Calculated properties

PBEsol, harmonic, at constant volume run on monoclinic Ac3Zn2Si4 [C2/m], element: Zn finished: harmonic Cv(298 K) from PBEsol = 207.9 J/(mol K)
PBEsol, harmonic, at constant volume run on WIr [P2/m] finished: harmonic Cv(298 K) from PBEsol = 47.6 J/(mol K)